Computed values

Within r²SCAN+rVV10, MgZn2-type Re2Y (10-10) is found to have a WF of 3.25 eV.
A (001) surface slab of Ag4Au (t_film ≈ 10 Å, surface ∥ parent {100}_cubic, outermost Ag → Pd) was studied in HSE06, where its WF equals 5.05 eV.
Within r2SCAN, rhombohedral TiTaSi2 (11-20) in #166 (film 3.6 angstroms in thickness) is found to have a WF of 4.44 eV.
Within r2SCAN, tetragonal BiSm2O2 (103) in #139 (top layer O, then Sm2Bi) is found to have a WF of 3.53 eV.
Within PBEsol, hexagonal TaYN2 (11-20) in #194 (film 6.3 angstroms in thickness) is found to have a WF of 3.20 eV.
monoclinic Ir5RhB4 (20-1) in #12 (top layer Rh, then IrB) was studied in r2SCAN, where its WF equals 4.89 eV.
Within r²SCAN+rVV10, the (100) surface of La5Si2Bi2 in Cmce (ending in Bi over 2 La) is found to have a WF of 4.09 eV.
Within LDA, hexagonal InAuSc (11-20) in #187 (film 4.7 angstroms in thickness) is found to have a WF of 4.07 eV.
Within r2SCAN, tetragonal Sn2Pr2Ca (201) in #127 is found to have a WF of 3.43 eV.
monoclinic Sn3GaBa2 (100) in #8 (top layer a half-occupied layer of Ba, then Ba and Ga) was studied in r2SCAN, where its WF equals 2.20 eV.
The (221) surface of MgHf3N in Pm-3m was studied in r2SCAN, where its WF equals 3.80 eV.
trigonal Ca9Ge3N2 (0001) in #164 (top layer Ge, then 3 Ca) was studied in r2SCAN, where its WF equals 3.58 eV.
The (010) surface of TiWO4 in Cmcm was studied in r²SCAN+rVV10, where its WF equals 5.21 eV.
rhombohedral MoB2 (10-14) (top layer MoB2, then MoB2) was studied in r2SCAN, where its WF equals 4.76 eV.
Within r2SCAN, tetragonal Sn2MoNb5 (100) in #115 (top layer Nb2Sn, then Nb) is found to have a WF of 4.10 eV.
Within r2SCAN, the (10-10) surface of Laves phase U2Fe3Ge in P63/mmc (ending in half a plane of Ge over 2 Fe) is found to have a WF of 4.39 eV.
Within r2SCAN, rhombohedral SnFe8 (02-21) in #148 is found to have a WF of 3.98 eV.
Within r2SCAN, the (011) surface of La2PdPt in Amm2 (ending in La over Pd) is found to have a WF of 2.21 eV.
Within r2SCAN, a (001) surface slab of Pt3La3P2 (~8 Å thick, indexed on the ordered crystal's axes, outermost Pt replaced by Au) is found to have a WF of 3.87 eV.
Within r2SCAN, tetragonal AlCu3Ni4 (100) in #139 (film 5.4 angstroms in thickness) is found to have a WF of 4.86 eV.
Within r2SCAN, hexagonal TlZnSm (20-23) in #194 (top layer Tl, then Sm) is found to have a WF of 3.77 eV.
hexagonal Al3AgSc3Si2 (10-10) in #189 (top layer ScAgAl, then Al) was studied in r2SCAN, where its WF equals 3.91 eV.
Within optB88-vdW, cubic CuPdZrMg (110) in #216 (film 11.3 angstroms in thickness) is found to have a WF of 3.92 eV.
Within r2SCAN, the (100) surface of Nb3In in Pm-3n is found to have a WF of 3.92 eV.
tetragonal Sc4AsS3 (101) in #139 (top layer a half-occupied layer of ScS, then ScS and ScAs) was studied in r2SCAN, where its WF equals 2.73 eV.
hexagonal Rh2Mg5 (10-10) in #194 (top layer 2 Mg, then Mg) was studied in r2SCAN, where its WF equals 3.38 eV.
Within HSE06, tetragonal Co5Hf4Y (110) in #123 (film 8.9 angstroms in thickness) (remark: doubtful) is found to have a WF of 3.98 eV.
Within HSE06, the (10-10) surface of MnGe in P6/mmm (15.9 Å film) is found to have a WF of 4.43 eV.
Within r2SCAN, hexagonal Cr2MnN3 (11-20) in #182 is found to have a WF of 4.97 eV.
Within HISS, the (110) surface of MgZrPdZn in F-43m (18.3 Å film) is found to have a WF of 3.90 eV.
Within HSE06, the (100) surface of GeSiCSn in Pmm2 (16.2 Å film) is found to have a WF of 4.79 eV.
cubic ZnTb (210) in #221 was studied in PBEsol, where its WF equals 3.34 eV.